DFT results

We ran r2SCAN+U on RbCr2SbO6 (Cmcm) and found that its unit-cell volume (40 atoms) is 638.8 Å³.
We ran r2SCAN+rVV10 on AgInMgTe3 (Cm) and found that its unit-cell volume is 401.6 Å³ and its number of atoms in the cell is 12.
When F6PdSn (P-31c) is calculated with r2SCAN, the unit-cell volume (16 atoms) is 220.0 Å³.
When Fe3NiPt2 (P4/mmm) is calculated with PBEsol, the unit-cell volume (6 atoms) is 75.65 Å³ and the volume per atom is 12.61 Å³.
When HfSi2C3 (Pmm2) is calculated with PET-MAD-S 1.6 (machine-learned potential), the unit-cell volume (12 atoms) is 143.8 Å³ and the volume per atom is 11.98 Å³.
We ran WC on Ca2Li3 (P-3m1) and found that its unit-cell volume is 145.6 Å³ and its number of formula units Z is 1.
We ran r2SCAN on ordered Si0.5Ge0.5 (Cm) and found that its unit-cell volume (20 atoms) is 426.5 Å³.
When AlFeRhTi (P4/nmm) is calculated with r2SCAN, the unit-cell volume is 103.4 Å³ and the number of formula units Z is 2.
When HfKLaO6Ti (F-43m) is calculated with PBEsol, the unit-cell volume (40 atoms) is 509.8 Å³.
When rock-salt AlP is calculated with GFN1-xTB (tight binding), the unit-cell volume is 138.9 Å³, the number of formula units Z is 4 and the volume per atom is 17.36 Å³.
When Br2GeLa2 (P-3m1) is calculated with PET-OMAD-S+D3(BJ) (machine-learned potential) (remark: doubtful: it relaxed to a cell whose proportions differ from the given one's by over 8%), the unit-cell volume is 150.0 Å³ and the number of atoms in the cell is 5.
We ran MS2 on Al2GaP3 (I-4m2) and found that its unit-cell volume (Z = 2) is 247.0 Å³ and its volume per atom is 20.58 Å³.